Simulation summary

Crystal  Space group  Theory  Result  expt.
Ba3Mg2Bi4  C2/m  r²SCAN+rVV10 shifted to the HSE06 gap  n∞ 5.33; high-frequency relative permittivity 28.4; real part of the complex refractive index at 589 nm 3.61; static electronic birefringence 2.025; birefringence at 589 nm 0.647; lowest photon energy with direct absorption coefficient α_dir ≥ 1 μm⁻¹ 0.34 eV  -
Ba2Cu2SeSF2  P4mm  r²SCAN shifted to the HSE06 gap  n∞ 2.26; high-frequency relative permittivity 5.11; real part of the complex refractive index at 589 nm 2.39; static electronic birefringence 0.133; birefringence at 589 nm 0.189; lowest photon energy with direct absorption coefficient α_dir ≥ 1 μm⁻¹ 2.88 eV  -
BiSc2TaO8  Cmmm  r²SCAN shifted to the HSE06 gap  n∞ 2.19; high-frequency relative permittivity 4.81; real part of the complex refractive index at 589 nm 2.32; static electronic birefringence 0.254; birefringence at 589 nm 0.328; lowest photon energy with direct absorption coefficient α_dir ≥ 1 μm⁻¹ 2.53 eV  -
NaMnBrCl2  Cmcm  r²SCAN+U shifted to the HSE06 gap  n∞ 1.80; high-frequency relative permittivity 3.23; real part of the complex refractive index at 589 nm 1.83; static electronic birefringence 0.038; birefringence at 589 nm 0.045; Abbe number 36  -
Y2Pt2S7  Fd-3m  r²SCAN shifted to the HSE06 gap  n∞ 3.40; high-frequency relative permittivity 11.6; real part of the complex refractive index at 589 nm 3.68; lowest photon energy with direct absorption coefficient α_dir ≥ 1 μm⁻¹ 1.22 eV; calculated energy difference ΔE (absorption onset minus band gap) 0.16 eV; lowest photon energy with direct absorption coefficient α_dir ≥ 10 μm⁻¹ 1.84 eV  -
double perovskite Ba2ScSbO6  -  r²SCAN shifted to the HSE06 gap  n∞ 1.97; high-frequency relative permittivity 3.87; real part of the complex refractive index at 589 nm 2.00; Abbe number 44; lowest photon energy with direct absorption coefficient α_dir ≥ 1 μm⁻¹ 6.15 eV; calculated energy difference ΔE (absorption onset minus band gap) 0.81 eV  -
NaTlCd2O4  I4/mmm  r²SCAN shifted to the HSE06 gap  n∞ 2.28; high-frequency relative permittivity 5.22; real part of the complex refractive index at 589 nm 2.58; static electronic birefringence 0.013; birefringence at 589 nm 0.107; lowest photon energy with direct absorption coefficient α_dir ≥ 1 μm⁻¹ 2.08 eV  -
Cs2Hg3Ge2S8  P-1  r²SCAN+rVV10 shifted to the HSE06 gap  n∞ 2.28; high-frequency relative permittivity 5.19; real part of the complex refractive index at 589 nm 2.40; static electronic birefringence 0.104; birefringence at 589 nm 0.123; Abbe number 13  -
Cs2Li3Br5  C2/m  r²SCAN+rVV10 shifted to the HSE06 gap  n∞ 1.71; high-frequency relative permittivity 2.92; real part of the complex refractive index at 589 nm 1.74; static electronic birefringence 0.011; birefringence at 589 nm 0.012; Abbe number 39  -
C6H7ClCoN2O3  P21/c  r²SCAN+rVV10 shifted to the HSE06 gap  n∞ 1.79; high-frequency relative permittivity 3.19; real part of the complex refractive index at 589 nm 1.85; static electronic birefringence 0.233; birefringence at 589 nm 0.294; Abbe number 13  -
CrF2  P21/c  r²SCAN+U shifted to the HSE06 gap  n∞ 1.56; high-frequency relative permittivity 2.44; real part of the complex refractive index at 589 nm 1.58; static electronic birefringence 0.016; birefringence at 589 nm 0.017; Abbe number 34  refractive index = 1.511 (at 589 nm, middle principal value)
CoRhIO6  P-31c  r²SCAN shifted to the HSE06 gap  n∞ 2.38; high-frequency relative permittivity 5.68; real part of the complex refractive index at 589 nm 2.52; static electronic birefringence 0.274; birefringence at 589 nm 0.333; lowest photon energy with direct absorption coefficient α_dir ≥ 1 μm⁻¹ 3.14 eV  -
Ba2Y2Ge4O13  C2/c  r²SCAN shifted to the HSE06 gap  n∞ 1.80; high-frequency relative permittivity 3.23; real part of the complex refractive index at 589 nm 1.82; static electronic birefringence 0.036; birefringence at 589 nm 0.037; Abbe number 51  -
CaScMo2O8  I-4  r²SCAN+U shifted to the HSE06 gap  n∞ 2.31; high-frequency relative permittivity 5.32; real part of the complex refractive index at 589 nm 2.13; static electronic birefringence 0.100; birefringence at 589 nm 0.327; lowest photon energy with direct absorption coefficient α_dir ≥ 1 μm⁻¹ 1.87 eV  -
MgCoSnO4  Imma  r²SCAN+U shifted to the HSE06 gap  n∞ 1.87; high-frequency relative permittivity 3.50; real part of the complex refractive index at 589 nm 1.91; static electronic birefringence 0.035; birefringence at 589 nm 0.038; Abbe number 34  -
CsCoPdF6  Imma  r²SCAN+U shifted to the HSE06 gap  n∞ 1.84; high-frequency relative permittivity 3.40; real part of the complex refractive index at 589 nm 2.37; static electronic birefringence 0.221; birefringence at 589 nm 0.736; lowest photon energy with direct absorption coefficient α_dir ≥ 1 μm⁻¹ 1.98 eV  -
YCu3Te3  R-3  r²SCAN shifted to the HSE06 gap  n∞ 3.28; high-frequency relative permittivity 10.7; real part of the complex refractive index at 589 nm 4.36; static electronic birefringence 0.144; birefringence at 589 nm 0.062; lowest photon energy with direct absorption coefficient α_dir ≥ 1 μm⁻¹ 1.86 eV  -
CsTlFe2I8  P-3  r²SCAN+U+rVV10 shifted to the HSE06 gap  n∞ 2.18; high-frequency relative permittivity 4.74; real part of the complex refractive index at 589 nm 2.96; static electronic birefringence 0.015; birefringence at 589 nm 0.176; lowest photon energy with direct absorption coefficient α_dir ≥ 1 μm⁻¹ 2.04 eV  -
Cs3KNa2As2  P3m1  r²SCAN+rVV10 shifted to the HSE06 gap  n∞ 2.62; high-frequency relative permittivity 6.88; real part of the complex refractive index at 589 nm 3.16; static electronic birefringence 0.068; birefringence at 589 nm 0.033; lowest photon energy with direct absorption coefficient α_dir ≥ 1 μm⁻¹ 1.17 eV  -
Sr2InWO6  P21/c  r²SCAN+U shifted to the HSE06 gap  n∞ 2.11; high-frequency relative permittivity 4.46; real part of the complex refractive index at 589 nm 2.07; static electronic birefringence 0.034; birefringence at 589 nm 0.099; lowest photon energy with direct absorption coefficient α_dir ≥ 1 μm⁻¹ 1.86 eV  -
CsTlY2Se4  P-6m2  r²SCAN+rVV10 shifted to the HSE06 gap  n∞ 2.49; high-frequency relative permittivity 6.20; real part of the complex refractive index at 589 nm 2.68; static electronic birefringence 0.023; birefringence at 589 nm 0.028; lowest photon energy with direct absorption coefficient α_dir ≥ 1 μm⁻¹ 3.07 eV  -
Cu2GeO3  Cc  r²SCAN shifted to the HSE06 gap  n∞ 2.19; high-frequency relative permittivity 4.80; real part of the complex refractive index at 589 nm 2.33; static electronic birefringence 0.097; birefringence at 589 nm 0.189; lowest photon energy with direct absorption coefficient α_dir ≥ 1 μm⁻¹ 1.71 eV  -
CaNiAs2O7  P21/c  r²SCAN+U shifted to the HSE06 gap  n∞ 1.77; high-frequency relative permittivity 3.12; real part of the complex refractive index at 589 nm 1.79; static electronic birefringence 0.035; birefringence at 589 nm 0.037; Abbe number 45  -
Rb4SnSiSe6  P1  r²SCAN+rVV10 shifted to the HSE06 gap  n∞ 2.06; high-frequency relative permittivity 4.25; real part of the complex refractive index at 589 nm 2.17; static electronic birefringence 0.126; birefringence at 589 nm 0.152; Abbe number 12  -
Nd3DyS6  R-3  r²SCAN+rVV10 shifted to the HSE06 gap  n∞ 2.34; high-frequency relative permittivity 5.48; real part of the complex refractive index at 589 nm 2.47; static electronic birefringence 0.035; birefringence at 589 nm 0.036; Abbe number 14  -
YCuMgSe3  Cmcm  r²SCAN shifted to the HSE06 gap  n∞ 2.74; high-frequency relative permittivity 7.52; real part of the complex refractive index at 589 nm 3.07; static electronic birefringence 0.058; birefringence at 589 nm 0.148; lowest photon energy with direct absorption coefficient α_dir ≥ 1 μm⁻¹ 2.18 eV  -
Rb2AuSb  Cmcm  r²SCAN+rVV10 shifted to the HSE06 gap  n∞ 2.66; high-frequency relative permittivity 7.10; real part of the complex refractive index at 589 nm 3.46; static electronic birefringence 0.539; birefringence at 589 nm 0.940; lowest photon energy with direct absorption coefficient α_dir ≥ 1 μm⁻¹ 2.08 eV  -
CdMn2TiO6  R3  r²SCAN+U shifted to the HSE06 gap  n∞ 2.54; high-frequency relative permittivity 6.47; real part of the complex refractive index at 589 nm 3.65; static electronic birefringence 0.099; birefringence at 589 nm 0.555; lowest photon energy with direct absorption coefficient α_dir ≥ 1 μm⁻¹ 2.08 eV  -
LiCu3HfSe4  P-43m  r²SCAN shifted to the HSE06 gap  n∞ 2.49; high-frequency relative permittivity 6.19; real part of the complex refractive index at 589 nm 2.66; Abbe number 10; lowest photon energy with direct absorption coefficient α_dir ≥ 1 μm⁻¹ 2.90 eV; calculated energy difference ΔE (absorption onset minus band gap) 0.15 eV  -
TiSn2Se6  C2/m  r²SCAN+rVV10 shifted to the HSE06 gap  n∞ 3.37; high-frequency relative permittivity 11.4; real part of the complex refractive index at 589 nm 3.09; static electronic birefringence 0.682; birefringence at 589 nm 0.456; lowest photon energy with direct absorption coefficient α_dir ≥ 1 μm⁻¹ 1.22 eV  -
Sc2SnSe4  Cmcm  r²SCAN shifted to the HSE06 gap  n∞ 3.12; high-frequency relative permittivity 9.71; real part of the complex refractive index at 589 nm 3.63; static electronic birefringence 0.154; birefringence at 589 nm 0.306; lowest photon energy with direct absorption coefficient α_dir ≥ 1 μm⁻¹ 1.72 eV  -
La2MgCrO6  C2/m  r²SCAN+U shifted to the HSE06 gap  n∞ 2.17; high-frequency relative permittivity 4.69; real part of the complex refractive index at 589 nm 2.24; static electronic birefringence 0.171; birefringence at 589 nm 0.221; lowest photon energy with direct absorption coefficient α_dir ≥ 1 μm⁻¹ 2.62 eV  -